First-principles data

We ran DFT-HSE06 on CaGeP2O8 (C2/c, #15) and found that its cell parameter a is 15.87 Å, its cell parameter along the b axis is 5.075 Å and its unit-cell parameter c is 7.827 Å.
We ran DFT-r2SCAN on a pair made of Hf-site Si and Hf-site Si in m-hafnium oxide and found that its metastable acceptor ionization energy (0/−) is 4.08 eV, its metastable ε(−/2−) − Ev is 4.05 eV and its metastable ε(2−/3−) − Ev is 4.76 eV.
When ordered Sc0.2Ga0.8N (R3m, #160) is calculated with DFT-r2SCAN, the density ρ is 5.79 g/cm^3, the ΔE vs. competing phases is 222 meV per atom and the cohesive energy Ec is 4.67 eV per atom.
When Ge2Si3C3 (P3m1, #156) (sheared by +3% between the [11-20] and [1-100] axes) is calculated with DFT-HSE06, the lowest zone-center optical phonon frequency (negative if imaginary) is 60.24 cm-1.